Computed values

According to r2SCAN+rVV10, the V(Cd)^{0} defect in cubic ordered CdTe0.75Se0.25 (space group P-43m) (Cd-rich) has a ΔEf without atomic relaxation of 3.27 eV. According to r2SCAN meta-GGA, tetragonal BaAc2PtO5 (space group P4/mbm) has a DOS effective mass md* of the conduction band of 1.2 m₀, a conduction-band effective DOS at room temperature of 3.3e+19 cm^-3, a ΔE to next CB of 0.00 eV, an effective mass of a hole (m*h) of 2.7 m₀, an effective hole mass for density of states calculations of 3.3 m₀ and an effective density of states at the valence band edge at room temperature of 1.5e+20 cm^-3. At the r2SCAN meta-GGA level, monoclinic BaC2O4·H2O (space group C2/m) shows a mean Bader effective charge QB of Ba of 1.70 e, a mean Bader effective charge QB of H of 0.63 e, a mean Bader effective charge QB of C of 1.73 e and a mean Bader effective charge QB of O of -1.28 e. According to r2SCAN+rVV10, R-3m Bi(0001) on Fddd Ag2SO4(001) has a shortest interfacial contact distance of 2.88 angstrom and an interface dipole potential of -0.96 eV. According to HSE06 hybrid DFT, the (As(Si)–Mg(Si)) defect complex in alpha-quartz SiO2 (space group P3_221) (remark: the host may rearrange around As_Si–Mg_Si(+2)) has a spin magnetic moment in the +2 charge state of 1 Bohr magnetons. According to r2SCAN+SOC, holes in InGa3Sb4 (space group P-43m) (remark: The undoped crystal's own electrons and holes change the coefficient by 10 μV/K or more up to 10¹⁹ per cm³ at 300 K, up to 10¹⁹ at 600 K and up to 10¹⁹ at 900 K, and the second set's often at heavier doping and lower temperature too. Those values, of which some even have their sign reversed, hang on the gap, and on giving electrons and holes the same relaxation time. r2SCAN can close a real gap) has a thermoelectric power at 900 K and a carrier density of 1e+18 cm⁻³ of -91 uV/K, a thermoelectric power at 900 K and a carrier density of 1e+19 cm⁻³ of 55 uV/K and a thermoelectric power at 900 K and a carrier density of 1e+20 cm⁻³ of 172 uV/K. At the r2SCAN+U+rVV10 level, trigonal TlNiRuCl6 (space group P312) shows an energy above hull (E_hull) of 56 meV/atom, a mass per unit volume of 4.13 g cm⁻³ and a spin-orbit-corrected formation energy per atom of -0.885 eV/atom. According to r2SCAN meta-GGA, tetragonal TmZrSb (space group I4/mmm) has a density of states at the Fermi level of 0.93 per eV per atom. At the r2SCAN+rVV10 level, monoclinic EuGeBr4 (space group C2) shows an energy above hull (E_hull) of 48 meV/atom, a cohesive energy of 3.47 eV/atom and a mass per unit volume of 4.58 g cm⁻³. According to r2SCAN meta-GGA, Y8PSe4S3 (space group R-3m) has a formation energy per atom of -2.1 eV/atom. According to HSE06 hybrid DFT, chalcopyrite ZnSnAs2 (on the r2SCAN+rVV10 structure) has a calculated smallest valence-to-conduction band separation at the same k-point of 0.76 eV. Experiment gives it a band gap of 0.7 eV. At the r2SCAN meta-GGA level, CuIrS2 (space group R-3m) shows a Vzz at the Cu nucleus of -10.5 ×10²¹ V/m², a copper electric field gradient (EFG) asymmetry parameter of 0.00, an abs(CQ) for Cu of 55.8 MHz, a maximum copper nuclear quadrupole resonance (NQR) frequency of 27.9 MHz, a Vzz at the S nucleus of -1.24 ×10²¹ V/m² and a sulfur electric field gradient (EFG) asymmetry parameter of 0.00. At the HSE06 hybrid DFT level, the Bi(Se) defect in monoclinic LaBi3Se6 (space group P2_1/m) (site 2e at 0.57 0.25 0.4) shows a (0/1+) defect level above the top of the valence band of 0.15 eV, a (0/1+) defect level below the bottom of the conduction band of 1.42 eV, a (1-/0) defect level above the top of the valence band of 0.41 eV and a (1-/0) defect level below the bottom of the conduction band of 1.16 eV. At the r2SCAN+rVV10 level, trigonal Sb3Te2S (space group P-3m1) shows an interband imaginary permittivity ε″ at 0.5 eV of 11, an interband imaginary permittivity ε″ at 0.75 eV of 12, an interband imaginary permittivity ε″ at 1 eV of 14, an interband imaginary permittivity ε″ at 1.25 eV of 17, an interband imaginary permittivity ε″ at 1.5 eV of 22 and an interband imaginary permittivity ε″ at 2 eV of 38. According to r2SCAN meta-GGA, the (0001) surface of Hf15Pb6C10 (space group P-3m1) (remark: on (0001), next to Pb) has a DFT-r2SCAN reaction barrier for H2O dissociation starting from the free molecule and clean surface of 1.75 eV, a H2O dissociation barrier relative to the adsorbed molecule at the r2SCAN level of 1.85 eV, a r2SCAN saddle-point energy for H2O dissociation of 1.75 eV and a r2SCAN energy of H2O fragments coadsorbed on neighboring sites of 1.41 eV. According to r2SCAN meta-GGA, orthorhombic Sc2AlB2 (space group Cmmm) has a B0 of 128 GPa. According to r2SCAN meta-GGA, monoclinic ordered Zr0.5Ti0.5O2 (space group C2) (+1.5% biaxial strain in the (001) plane) has a lattice strain Δd/d0 of the (001) planes of -1.685 %. According to r2SCAN+U, hexagonal CaNiO3 (space group P6_3mc) has an effective mass of holes in the a–b plane of 1.3 m₀ and a hole effective mass along c of 3.1 m₀. According to r2SCAN meta-GGA, Cr3NiP2 (space group Pmc21) has a formation energy per atom of -0.5 eV/atom. According to r2SCAN meta-GGA, tetragonal WMo2Ni (space group P4/mmm) has a formation energy per atom of 0.2 eV/atom. At the r2SCAN+rVV10 level, triclinic C16H10N2OS (space group P-1) shows a 44 component of the elastic stiffness tensor in Voigt notation of 6.6 GPa, a 55 component of the elastic stiffness tensor in Voigt notation of 8.2 GPa, a 66 component of the elastic stiffness tensor in Voigt notation of 6.6 GPa, a 14 component of the elastic stiffness tensor in Voigt notation of 0.0 GPa, a 15 component of the elastic stiffness tensor in Voigt notation of -5.8 GPa and a 16 component of the elastic stiffness tensor in Voigt notation of 3.6 GPa. According to r2SCAN meta-GGA, SrPd3Be2 (space group P6/mmm) has a density of states at the Fermi level of 0.29 per eV per atom. According to r2SCAN meta-GGA, Sr2Cu2ZnO2S2 (space group I4/mmm) has a pressure shift rate of the highest-frequency vibrational mode of 8.9 cm-1/GPa, a Gruneisen parameter of the highest phonon mode of 1.36, a lowest mode Grüneisen constant from 50 cm-1 upwards of 0.77 and a bulk modulus (K) of 84 GPa. According to r2SCAN meta-GGA, orthorhombic HfGaAl (space group Cmmm) has a density of states at the Fermi level of 0.27 per eV per atom. According to r2SCAN with HSE06's opening, amorphous SiO2/largely crystalline HfO2 with an oxide layer of 50% Lu and 50% Tl (remark: a learned potential made the glass) has a calculated energy gap of the slab of 4.229 eV. At the r2SCAN meta-GGA level, rhombohedral Ta2V3Mo (space group R-3m) (remark: metallic, and in good metals electrons carry most of the heat) shows an electronic heat conductivity λe at room temperature by the Wiedemann–Franz–Lorenz law of 51 W/m-K, a bulk/shear modulus ratio of 2.54, a compressional wave velocity of 5.57 km/s, a transverse elastic wave velocity vt of 2.83 km/s, an average sound velocity of 3.17 km/s, a Debye temperature of 380 K and a minimum lattice thermal conductivity of 1.0 W/m-K. According to r2SCAN meta-GGA, orthorhombic FeAs4 (space group C222_1) has a bulk/shear modulus ratio of 1.28, a compressional wave velocity of 5.80 km/s, a transverse elastic wave velocity vt of 3.59 km/s, an average sound velocity of 3.96 km/s, a Debye temperature of 454 K and a minimum lattice thermal conductivity of 1.1 W/m-K. According to r2SCAN meta-GGA, Zr2B (space group R-3m) has a shear elastic modulus of 65 GPa and a modulus of elasticity of 166 GPa. According to HSE06 hybrid DFT, trigonal Rb3KTl2H6 (space group P-3m1) has a calculated smallest valence-to-conduction band separation at the same k-point of 2.85 eV, a calculated band-gap energy (incl. SOC) of 2.32 eV and a calculated direct gap Eg,dir with spin-orbit coupling included of 2.62 eV. At the HSE06+SOC level, holes in orthorhombic ScAlSe3 (space group Ama2) shows a thermoelectric power at 900 K and a carrier density of 1e+18 cm⁻³ of 606 uV/K, a thermoelectric power at 900 K and a carrier density of 1e+19 cm⁻³ of 408 uV/K, a thermoelectric power at 900 K and a carrier density of 1e+20 cm⁻³ of 217 uV/K and a thermoelectric power at 900 K and a carrier density of 1e+21 cm⁻³ of 82 uV/K. At the r2SCAN+U level, monoclinic CdFe(SO4)2 (space group C2/m) shows a Bader volume averaged over Cd sites of 14.3 Å^3, a Bader volume averaged over Fe sites of 9.7 Å^3, a Bader volume averaged over S sites of 3.5 Å^3 and a Bader volume averaged over O sites of 14.5 Å^3. According to r2SCAN meta-GGA, monoclinic AgAuSe (space group C2/m) has a mean Bader effective charge QB of Ag of 0.32 e, a mean Bader effective charge QB of Au of -0.04 e and a mean Bader effective charge QB of Se of -0.28 e.